DFT results

Task: estimate the DFT-r2SCAN result for Ba3Lu2O6 (I4/mmm).
Answer: magnetic moment 0.00 μB/formula unit

Q: What does vdW-DF3-opt2 give for Co₃S₄ (cobalt sulfide) (Fd3̄m, No. 227)?
A: The net magnetic moment is 0.00 μB per formula unit.

Task: estimate the DFT-r2SCAN result for BaOs₂O₆ (barium osmium oxide) (P3̄1m, No. 162).
Answer: total magnetic moment 0.00 μB per formula unit

Task: estimate the r2SCAN+rVV10 result for IrK₂At₆ (P4/mnc, No. 128) (remark: the magnetic order is undecided).
Answer: magnetic moment 0.00 μB/formula unit

Task: estimate the HSE06+D3 result for MnGe2Se4 (C2/m).
Answer: net moment per formula unit 0.00 μB

Q: What does DFT-PBEsol give for ScNiCr₂O₆ (scandium nickel chromium oxide) (R3, No. 146) (remark: another spin order may be lower)?
A: The total magnetic moment is 3.0 μB per formula unit.

Q: What does DFT-PBEsol give for melonite (NiTe₂)?
A: The total magnetic moment is 0.00 μB/formula unit.

Task: estimate the HSE06+D3 result for CsNaTe (cesium sodium telluride) (P4/nmm, No. 129).
Answer: magnetic moment per formula unit 0.00 μB

Task: estimate the r2SCAN+rVV10 result for CuCdGaS₃ (copper cadmium gallium sulfide) (Cm, No. 8).
Answer: net moment per formula unit 0.00 μB

Q: What does DFT-HSE06 give for MgMoN2 (P63/mmc)?
A: The total spin moment is 0.00 μB/formula unit.

Task: estimate the DFT-r2SCAN result for SnAl₃Ga₂Ir₁₂Sc₆ (P4/mmm, No. 123).
Answer: magnetic moment 0.00 μB/formula unit

Q: What does DFT-r2SCAN give for AgNd₃SiSe₇ (P6₃, No. 173) (remark: 4f moments left out)?
A: The total spin moment per formula unit is 0.00 μB.

Task: estimate the r2SCAN-L result for ZnZr4N5 (Pmm2).
Answer: M_tot per f.u. 0.00 μ_B

Q: What does DFT-r2SCAN give for TiZrGeO₆ (P312, No. 149)?
A: The total spin moment per formula unit is 0.00 μB.

Q: What does r2SCANh give for ZrAg₄₀Si₇O₃₂ (Cm, No. 8)?
A: The total magnetic moment is 0.00 μB per formula unit.

Q: What does DFT-PBE give for V₅GaC₂ (vanadium gallium carbide) (I4/mcm, No. 140)?
A: The total magnetic moment is 0.00 μB/formula unit.